DFT results

S1 Se8 (space group No. 5)
functional: DFT-HSE06
calculated band gap: 1.73 eV